DFT results

PBEsol + SOC run on SrAu4Cd2 [#139] finished: maximum phonon energy = 24 meV